First-principles data

With HSE06, we obtain for interstitial Ti in amorphous AlN (mean over sites) (remark: this method failed its lab check in oxides; a learned potential made the glass) an effective electron–electron correlation energy U (charge state +2) of 0.77 eV and an effective electron–electron correlation energy U (charge state +1) of 0.53 eV.
With HSE06, we obtain for a substitutional Ir impurity at the Si site (IrSi) in a-SiO2 (average over sites) (remark: this method failed its lab check; a learned potential made the glass; HSE06 spreads holes too much in silica) an effective electron–electron correlation energy U (charge state 0) of 2.51 eV and an effective electron–electron correlation energy U (charge state -1) of 2.05 eV.
Calculations on interstitial B in amorphous Y2O3 (mean over sites) with HSE06 (remark: this method failed its lab check; a learned potential made the glass; only 3 of 6 sites gave a value) yield an effective electron–electron correlation energy U (charge state +2) of -1.03 eV.
With HSE06, we obtain for Ti on Ta's site in amorphous Ta2O5 (mean over sites) (remark: this method failed its lab check; a learned potential made the glass; only 1 of 6 sites gave a value) an effective electron–electron correlation energy U (charge state -2) of 1.02 eV.